Simulation summary

* Li₂O₃Ta (#70): r²SCAN electron effective mass along [010] 1.4 m0, electron effective mass along the a axis 1.9 m0, electron effective mass along [001] 13 m0
* Au₄CuSnZn₂ (#166): r²SCAN theoretical energy gap 0.00 eV
* Au2CdSiSe4 (I-42m): r²SCAN formation energy per atom -0.28 eV/atom
* Al₃RhS₆ (#148): r²SCAN CBM effective mass 0.81 m0
* Ca2Pd3Bi4 (I4/mmm): r²SCAN+rVV10 ħω_p (intraband, unscreened) 3.82 eV, unscreened plasma energy (minimum over polarisation directions) 1.41 eV, first (lowest) plasmon energy 12.85 eV, localized surface plasmon resonance quality factor −ε_1/ε_2 at 633 nm 0.63, absorptance averaged over the solar spectrum in the opaque limit 39 %, visible light transmittance of a 10 nm film 44 %
* cubic PbSe(110) deposited on tetragonal CuAlS₂(110): r²SCAN+rVV10 with HSE06 band edges valence-band edge of PbSe above that of CuAlS₂ 0.52 eV
* CSi₅Sn₂ (#6): HSE DOS within ~0.4 eV of E_F 0.160 states/eV per atom
* orthorhombic barium disilicide: HSE theoretical energy gap 1.25 eV; vs experiment: band gap 1.3 eV
* nickel niobate (NiNb₂O₆) (#12): HSE ⟨d⟩ from the Ni site to its 2 NNs 1.979 Å
* F₁₁GaNb₂ (#72): HSE theoretical energy gap 3.75 eV
* M'-type GdTaO₄(001) deposited on cubic NaCl(110): r²SCAN+rVV10 with HSE06 band edges (remark: 4f levels left out) valence-band edge of GdTaO₄ above that of NaCl 0.149 eV, conduction-band edge of GdTaO₄ above that of NaCl -0.934 eV
* O₆Sc₂SiSr (#19): r²SCAN formation energy per atom -3.48 eV/atom
* AgInSSe (#24), valence-band holes: r²SCAN + spin-orbit coupling (remark: The undoped crystal's own electrons and holes change the coefficient by 10 μV/K or more up to 10¹⁸ per cm³ at 600 K and up to 10¹⁹ at 900 K, and the second set's often at heavier doping and lower temperature too. Those values, of which some even have their sign reversed, hang on the gap, and on giving electrons and holes the same relaxation time. r2SCAN usually makes a gap too narrow. HSE06 gives these bands a gap of 1.23 eV) largest ratio of power factor to scattering time at 300 K 9.1 ×10¹⁰ W/(m K² s), largest ratio of power factor to scattering time at 600 K 28 ×10¹⁰ W/(m K² s), largest ratio of power factor to scattering time at 900 K 42 ×10¹⁰ W/(m K² s)
* AgGa₀.₅Al₀.₅O₂ (#166), statistically disordered mixed crystal: r²SCAN average Ga–O nearest-neighbor distance 1.99 Å, average Al–O nearest-neighbor distance 1.92 Å
* In₂Zn₄Zr₃ (#12): r²SCAN partial DOS of Zr 4d states at E_F per eV and Zr atom 0.98, partial DOS of Zn 3d states at E_F per eV and Zn atom 0.013, partial DOS of In 5s states at E_F per eV and In atom 0.007, partial DOS of In 5p states at E_F per eV and In atom 0.14
* Cs₂Np₃O₁₄Se₂ (#2): r²SCAN m_e* (7° from [011]) 5.8 m0, m_e* at 8° from the (100) plane normal 11 m0